{"formula": "tetragonal Ta2PtBe2", "sg": "P4/mbm", "xc": "the bands' velocities (r2SCAN, with PBEsol's spin-orbit correction)", "ω_p (r2SCAN + SOC correction, if any) [eV]": 2.59}
{"formula": "Cs2Mg(SCN)4·2H2O", "sg": "C2/c", "xc": "r2SCAN and r2SCAN+rVV10", "ε(0)": 5.5}
{"formula": "cubic Zn4Te3Se", "sg": "P-43m", "case": "valence-band holes", "xc": "HSE06+SOC", "thermopower S with 1e+18 carriers/cm³ at 300 K [uV/K]": 460, "thermopower S with 1e+19 carriers/cm³ at 300 K [uV/K]": 266, "thermopower S with 1e+20 carriers/cm³ at 300 K [uV/K]": 103, "thermopower S with 1e+21 carriers/cm³ at 300 K [uV/K]": 30}
{"formula": "trigonal BaAlSnH", "sg": "P3m1", "case": "(11-20) surface plane, 11.4 Å film", "xc": "HISS", "theoretical minimum direct energy gap [eV]": 1.089}
{"formula": "MgMnIn4S8", "sg": "R3m", "case": "at 300 K", "xc": "r2SCAN", "frequency at 50% cumulative lattice thermal conductivity for 100 nm grains [1/cm]": 46, "frequency at 90% cumulative lattice thermal conductivity for 100 nm grains [1/cm]": 107}
{"formula": "orthorhombic Sr6Pt", "sg": "Pnma", "xc": "r2SCAN", "bulk modulus K [GPa]": 14}
{"formula": "ScAu8", "sg": "I4/mmm", "xc": "r2SCAN", "reflectance at 450 nm [%]": 50, "reflectance at 550 nm [%]": 41, "reflectance at 633 nm [%]": 67, "reflectance at 650 nm [%]": 69}
{"formula": "orthorhombic Ag2In", "sg": "Pnma", "xc": "PET-MAD-S 1.6 (machine-learned potential)", "E_form [eV per atom]": -0.04}
{"formula": "monoclinic La2Zn2Al", "sg": "C2/m", "xc": "r2SCAN", "atomic volume [Å^3/atom]": 24.8}
{"formula": "HfTi3", "sg": "R-3m", "case": "double counting: fixed, bands: pbesol, kelvin: 600", "xc": "PBEsol+DMFT at 600 K with a fixed double counting, paramagnetic", "charge gap of the paramagnetic DMFT solution [eV]": 0.0, "mass renormalisation factor within DMFT": 1.34, "coefficient of the T-linear electronic heat capacity per formula unit in DMFT [mJ/(mol K²)]": 24.8, "largest screened local moment along one axis from paramagnetic DMFT [μB]": 0.63, "max. local √⟨m_z²⟩ (DMFT) [μB]": 1.77}
{"formula": "Ti12MnC6", "sg": "R-3", "xc": "r2SCAN", "mass density [g/cm³]": 4.56, "cohesive energy (E_coh) [eV per atom]": 6.20, "density of states at the Fermi level [per eV per atom]": 0.598}
{"formula": "GdBiFe2O6", "sg": "Pmc21", "case": "gap: HSE06, wavelength: 589, thickness: 500", "xc": "r2SCAN with independent particles and HSE06's gap, where absorption reaches 1 per μm", "remark": "by direct transitions alone, 0.07 eV above the indirect gap", "optical absorption edge taken at α = 1 μm⁻¹ [eV]": 3.49}
{"formula": "cubic Co2TaAl", "sg": "Fm-3m", "xc": "r2SCAN", "interband part of Im ε(ω) at a photon energy of 3 eV": 31, "interband part of Im ε(ω) at a photon energy of 5 eV": 12}
{"formula": "tetragonal MnPd4", "sg": "I4/m", "xc": "r2SCAN", "bulk modulus K [GPa]": 166}
{"formula": "Sr2Ir3As4", "sg": "Fmmm", "xc": "r2SCAN", "atomic volume [Å^3/atom]": 21.4}
{"formula": "triclinic Na4PuO4(OH)3·2H2O", "sg": "P-1", "case": "neutral V_Na, site 2i at 0.45 0.16 0.92, Na-rich", "xc": "r2SCAN", "unrelaxed defect formation energy [eV]": 5.40}
{"formula": "orthorhombic Ba5Se4S", "sg": "Immm", "case": "N_S", "xc": "r2SCAN+rVV10 with HSE06 band edges", "no. of unpaired electrons for defect charge +2": 1, "no. of unpaired electrons for defect charge +1": 0.00, "no. of unpaired electrons for defect charge 0": 1, "no. of unpaired electrons for defect charge -1": 0.00}
{"formula": "orthorhombic Y4SnCBi", "sg": "Cmcm", "xc": "r2SCAN", "nearest-neighbour bond length d(Y–C) [angstrom]": 2.41, "nearest-neighbour bond length d(Y–Sn) [angstrom]": 3.17, "nearest-neighbour bond length d(Y–Bi) [angstrom]": 3.19}
{"formula": "orthorhombic Ca2Ni5Zn5", "sg": "Pmmm", "xc": "r2SCAN", "modulus of elasticity in shear [GPa]": 56.1, "tensile modulus [GPa]": 143, "Poisson ratio (ν)": 0.28, "mass density [g/cm³]": 6.51, "B [GPa]": 105, "A^U": 0.12}
{"formula": "orthorhombic Ti2BiSb3", "sg": "Fmm2", "xc": "r2SCAN", "D(E_F) with spin-orbit interaction [per eV per atom]": 0.25}
{"formula": "CuPt-ordered GaAlAs2", "case": "O_As, site 3a at 0 0 0.12, in the growth that favours it most", "xc": "r2SCAN with HSE06 band edges", "remark": "further charges may be stable", "midgap formation energy [eV]": 2.66}
{"formula": "monoclinic Ba6SnO2", "sg": "C2/m", "case": "(111) surface plane", "xc": "r2SCAN+rVV10", "work function [eV]": 2.44}
{"formula": "orthorhombic BaTm2O4", "sg": "Pnma", "xc": "r2SCAN", "nearest-neighbour bond length d(Tm–O) [angstrom]": 2.20, "nearest-neighbour bond length d(Ba–O) [angstrom]": 2.69}
{"formula": "trigonal NiNbTe", "sg": "P3m1", "xc": "r2SCAN+rVV10", "E_form [eV per atom]": 0.05}